| Compound | Method | Cell volume V (8 atoms) [Å³] |
|---|---|---|
| rock-salt hafnium nitride | GGA-PBE | 93.24 |